Simulation summary

Bi2Cu2Ba (P4/nmm) | r²SCAN+rVV10 | wavelength (dip in reflectance): 750 nm | reflectance (dip in reflectance): 36 %
zinc-blende gallium monoarsenide (F-43m), +2.25% shear strain between [001] and [110] | N12-SX | theoretical band gap: 1.29 eV; vs experimental value: unstrained GaAs (F-43m): band gap = 1.35 eV (direct)
NbSr2O4 (I4/mmm) | HISS | lowest optical phonon at the zone centre (negative if imaginary): 93.48 cm⁻¹
MnMg3Se4 (Pmn21) | r²SCAN+rVV10 | rms displacement along one axis at 0 K (Mg): 0.061 Å | rms displacement along one axis at 0 K (Mn): 0.052 Å | rms displacement along one axis at 0 K (Se): 0.047 Å
RhYSi (Pnma) | DFT-r2SCAN | elastic constant (C44): 92.1 GPa | elastic constant (C55): 67.0 GPa | elastic constant (C66): 82.5 GPa
stillwellite-type LaSiBO5 (P31), holes | r²SCAN with spin–orbit coupling | highest power factor over relaxation time (300 K): 19 ×10¹⁰ W/(m K² s) | highest power factor over relaxation time (600 K): 25 ×10¹⁰ W/(m K² s) | highest power factor over relaxation time (900 K): 26 ×10¹⁰ W/(m K² s)
TaOsO6(100) slab (Fm-3m) | DFT-r2SCAN (remark: on (100), nearest to O) | barrier to splitting gaseous H2 in r2SCAN: 0.66 eV | barrier to splitting adsorbed H2 in r2SCAN: 0.80 eV | transition-state energy for splitting H2 in r2SCAN: 0.66 eV
Ni4HfCaSi4 (P4/mmm) | DFT-r2SCAN | bulk modulus: 144 GPa
ZrPbO4 (I41/a), vacant Pb site, in equilibrium with the phases into which the crystal would decompose | r²SCAN with HSE06 band edges | formation energy with Fermi level at valence band top (charge +4): -2.42 eV | formation energy with Fermi level at valence band top (charge +3): -0.65 eV | formation energy with Fermi level at valence band top (charge +1): 1.73 eV | formation energy with Fermi level at valence band top (charge 0): 3.51 eV | formation energy with Fermi level at valence band top (charge -1): 5.35 eV | formation energy with Fermi level at valence band top (charge -4): 11.03 eV
cupric selenite (P21/c) | r²SCAN+rVV10 (remark: without LO-TO splitting) | highest zone-center phonon: 839 cm⁻¹
Mo4CH2(010) slab (Pbam) | DFT-r2SCAN | work function: 4.02 eV
antifluorite dirubidium telluride (Fm-3m) | DFT-r2SCAN | formation energy: -1.21 eV per atom
MgY5Se6 (C2/m) | DFT-r2SCAN | field gradient Vzz (Mg): -0.17 ×10²¹ V/m² | field gradient's asymmetry (Mg): 0.07 | quadrupole coupling size (Mg): 0.841 MHz | highest NQR line (Mg): 0.252 MHz
Ni2Ge3O8 (C2/m) | DFT-r2SCAN | largest atomic moment: 1.63 μB | magnetisation: 0.00 T | lead of parallel spins over the best other order: -4 meV per magnetic atom
AgBaGe (Pmma) | DFT-r2SCAN | interband ε2 (3 eV): 11 | interband ε2 (5 eV): 5.1
ZrSeTe (P1) | DFT (LDA) | density of states within about 0.4 eV of the Fermi level: 0.245 states/eV per atom
SrTi2O5 (Cmcm), (021) surface | DFT-r2SCAN | surface energy: 0.79 J/m²
K2AgSb (Cmcm), Sr on K's site, in the growth that favours it most | r²SCAN+rVV10 with HSE06 band edges | formation energy with Fermi level in mid gap: 0.34 eV
TlH2I3 (C2/c) | r²SCAN+rVV10 | energy above hull: 61 meV/atom | cohesive energy: 2.09 eV/atom | density: 5.24 g/cm³ | formation energy with spin-orbit coupling: -0.157 eV/atom
Be2CeKH8 (R-3m) | DFT-r2SCAN | hole mass (in the ab plane): 7.4 m_e
Au5IrSc6 (Cmmm) | DFT-r2SCAN | states at the Fermi level per eV per atom of its element (Sc 3d): 0.68 | states at the Fermi level per eV per atom of its element (Ir 5d): 0.28 | states at the Fermi level per eV per atom of its element (Au 5d): 0.10
Sn6Ni5Mg4 (R3m) | DFT-r2SCAN | bulk modulus: 89 GPa
BeSe0.369S0.631 (F-43m), random alloy | DFT-HSE06 | theoretical band gap with spin-orbit coupling: 3.64 eV | theoretical gap bowing: 0.60 eV | bowing with spin-orbit coupling: 0.67 eV
Ba2Rh2Zn (R-3m), -0.8% biaxial strain in the (0001) plane | DFT-r2SCAN | lowest optical phonon at the zone centre (negative if imaginary): 27.40 cm⁻¹